First-principles data

According to r2SCAN+U, CaNiPdO$_4$ [Imma, #74] has a hole mass along the a-axis of 0.71 m_e.